compound	symmetry	theory	calculated Eg,dir − Eg (G0W0, no excitonic effects) [eV]
Rb2LiNbO4	Cmc21	G0W0 from r2SCAN	0.04